We ran PBEsol, from the optical spectrum on hexagonal Ba3 Ga5 Pd1 in P6̄2m, hexagonal (wavelength: 633, thickness: 10) and found that its Drude plasma frequency is 2.88 eV.
When rhombohedral Ba3 Ca1 Pt1 in R3m, rhombohedral is calculated with r2SCAN, from the optical spectrum, the Drude plasma frequency is 1.61 eV.
We ran r2SCAN, from the optical spectrum on YNiZn in P-62m and found that its Drude plasma frequency is 3.84 eV.
When cubic Be13 Lu1 in Fm3̄c, cubic is calculated with r2SCAN, from the optical spectrum, the Drude plasma frequency is 4.27 eV.
We ran r2SCAN, from the optical spectrum on hexagonal Ca1 Ga1 Sn1 in P6₃/mmc, hexagonal and found that its Drude plasma frequency is 1.70 eV.
When CaMgIn4 in P4/mmm is calculated with r2SCAN, from the optical spectrum, the Drude plasma frequency is 6.50 eV.
When orthorhombic Hg2 Sr1 in Imma, orthorhombic is calculated with r2SCAN, from the optical spectrum, the Drude plasma frequency is 3.91 eV.
When trigonal ordered Ba₀.₅Sr₁.₅Pt in P3̄m1, trigonal is calculated with r2SCAN, from the optical spectrum, the Drude plasma frequency is 2.24 eV.
We ran r2SCAN, from the optical spectrum on BaGaGe in P-6m2 and found that its Drude plasma frequency is 3.83 eV.
When hexagonal Ni2 Y1 Zn3 in P6/mmm, hexagonal (wavelength: 633, thickness: 10) is calculated with PBEsol, from the optical spectrum, the Drude plasma frequency is 5.62 eV.
When LuSi2 in Cmcm is calculated with r2SCAN, from the optical spectrum, the Drude plasma frequency is 5.53 eV.
When Na3SrNiGe in P-3m1 is calculated with r2SCAN, from the optical spectrum, the Drude plasma frequency is 3.70 eV.
We ran r2SCAN, from the optical spectrum on tetragonal ordered Ba₀.₅Sr₀.₅Si₂ in I4̄m2, tetragonal and found that its Drude plasma frequency is 3.24 eV.
When tetragonal Ac1 Li1 Sb2 Se1 in I4/mmm, tetragonal is calculated with r2SCAN+rVV10, from the optical spectrum, the Drude plasma frequency is 5.40 eV.
When trigonal Ga1 Li1 Mg1 in P3̄m1, trigonal is calculated with r2SCAN, from the optical spectrum, the Drude plasma frequency is 4.61 eV.
When trigonal Pb3 S17 Zn17 in P3m1, trigonal is calculated with r2SCAN, from the optical spectrum, the Drude plasma frequency is 2.01 eV.
We ran r2SCAN+rVV10, from the optical spectrum on cubic Al1 Re1 Ru1 Zr1 in F4̄3m, cubic and found that its Drude plasma frequency is 5.28 eV.
We ran PBEsol, from the optical spectrum on cubic Ba1 Dy1 S2 in Fd3̄m, cubic (wavelength: 555, thickness: 200) and found that its Drude plasma frequency is 4.27 eV.
We ran r2SCAN+rVV10, from the optical spectrum on trigonal C1 S4 Si1 Ta2 in P3̄m1, trigonal and found that its Drude plasma frequency is 3.11 eV.
When tetragonal Bi1 Na2 Sn1 in P4/mmm, tetragonal is calculated with r2SCAN+rVV10, from the optical spectrum, the Drude plasma frequency is 7.35 eV.
When rhombohedral Cl2 H1 Rb4 in R3̄m, rhombohedral is calculated with r2SCAN, from the optical spectrum, the Drude plasma frequency is 1.73 eV.
We ran r2SCAN+rVV10, from the optical spectrum on CsNbPo3 in P63/mmc and found that its Drude plasma frequency is 1.53 eV.
We ran r2SCAN+rVV10, from the optical spectrum on Ta11W3Pt2Se2 in P4mm (wavelength: 633, thickness: 10) and found that its Drude plasma frequency is 3.98 eV.
We ran r2SCAN, from the optical spectrum on Mg2Cu3Si in P63/mmc and found that its Drude plasma frequency is 5.42 eV.